Calculated properties

Within DFT-r2SCAN, a neutral vacancy on the Y sublattice (V_Y) in Zn3YP3 [P6_3/mmc, hexagonal] (Y-rich) is found to have an E_f (unrelaxed) of 5.14 eV.
Within DFT-r2SCAN, a neutral vacancy on the O sublattice (V_O) in Cu5Ba10O17 [P-1, triclinic] (site 2i at 0.41 0.3 0.7, O-rich) is found to have an E_f (unrelaxed) of 0.95 eV and a net magnetic moment change Δμ of 0.3 μB.
Within DFT-r2SCAN, a neutral vacancy on the O sublattice (V_O) in Ag3NSeO3 [R3c, rhombohedral] (O-rich) is found to have an E_f (unrelaxed) of 1.62 eV and a net magnetic moment change Δμ of 0.0 μB.
Within DFT-r2SCAN, a neutral vacancy on the B sublattice (V_B) in lanthanum nickel borocarbide [I4/mmm, tetragonal] (B-rich) is found to have an E_f (unrelaxed) of 2.96 eV and a net magnetic moment change Δμ of 0.0 μB.
Within DFT-r2SCAN, a neutral vacancy on the Ge sublattice (v_Ge) in V3GeC [Cmcm, orthorhombic] (Ge-rich) is found to have an E_f (unrelaxed) of 2.96 eV and a net magnetic moment change Δμ of 0.0 μB.
A neutral vacancy on the Ta sublattice (V_Ta) in MoTa12O33 [C2, monoclinic] (site 4c at 0.13 0.5 0.23, Ta-rich) was studied in DFT-r2SCAN, where its E_f (unrelaxed) equals 19.90 eV and its net magnetic moment change Δμ equals 1 μB.
Within DFT-r2SCAN, a neutral vacancy on the Cr sublattice (v_Cr) in V2CrS4 [C2/m, monoclinic] (Cr-rich) is found to have an E_f (unrelaxed) of 2.73 eV and a net magnetic moment change Δμ of 1.7 μB.
Within DFT-r2SCAN, a neutral vacancy on the Pd sublattice (V_Pd) in Pd4Y3 [R-3, rhombohedral] (site 3a at 0 0 0, Pd-rich) is found to have an E_f (unrelaxed) of 1.66 eV and a net magnetic moment change Δμ of 0.0 μB.
Within r2SCAN+rVV10, a neutral vacancy on the As sublattice (V_As) in In2AsP [I-42d, tetragonal] (As-rich) is found to have an E_f (unrelaxed) of 3.09 eV.
Within DFT-r2SCAN, a neutral vacancy on the Cu sublattice (V_Cu) in FeCu2GeS4 [I-42m, tetragonal] (Cu-rich) is found to have an E_f (unrelaxed) of 0.85 eV.
A neutral lattice vacancy (V_Co) in ε-cobalt metal [P4_132, cubic] (site 8c at 0.06 0.06 0.06, Co-rich) was studied in DFT-r2SCAN, where its E_f (unrelaxed) equals 1.75 eV and its net magnetic moment change Δμ equals -0.9 μB.
Within DFT-r2SCAN, a neutral vacancy on the Pt sublattice (V_Pt) in L12 Pt3Sc [Pm-3m, cubic] (Pt-rich) is found to have an E_f (unrelaxed) of 2.27 eV and a net magnetic moment change Δμ of 0.0 μB.